| Compound | Space group | System | Theory | Result |
|---|---|---|---|---|
| CsMgAgS2 | Cmme | +1.5% biaxial strain in the (010) plane | HISS+SOC | theoretical minimum direct band gap 3.865 eV; E_strained − E_unstrained 1.872 meV per atom; avg. in-plane stress (+ = tension) 0.698 GPa |
| MoFePt2 | P4/mmm | - | DFT-LDA | Poisson's ratio (Hill) 0.276; longitudinal acoustic velocity (polycrystalline average) 5.400 km/s; polycrystalline transverse sound velocity 3.005 km/s; elastic Debye temperature θD 415.1 K |
| ML MoS2 in contact with Zn(0001) | - | - | r2SCAN+rVV10 | unrelaxed separation energy per unit area 0.449 J m-2; vertical separation dz at the interface 3.12 Å; contact work function 4.37 eV; ΔE_vac on adding the sheet 0.299 eV |
| BiCoO(PO4) | No. 14 | calculated at 300 K | r2SCAN+U | lattice thermal conductivity along the a axis within a single 100 nm grain 1.7 W/mK; lattice thermal conductivity κL of an individual 100 nm crystallite along the b axis 1.6 W/mK; c-axis κph within one 100 nm crystallite 1.8 W/mK |